formula & symmetry & functional & result \\
\hline
Pb2HgSnSe4 & P2/m & DFT-PBEsol & volume of the unit cell (8 atoms) 211.1 Å³ \\
La3AcSb2 & P-4m2 & DFT-PBEsol & volume of the unit cell (6 atoms) 197.4 Å³ \\
tetragonal WSi2 & I4/mmm & revPBE & volume of the unit cell 83.04 Å³; number of atoms in the cell 6 \\
BNH$_{2}$Br$_{2}$ & No. 36 & r2SCAN+rVV10 & volume of the unit cell 395.0 Å³; number of formula units Z 4; volume per atom 16.46 Å³ \\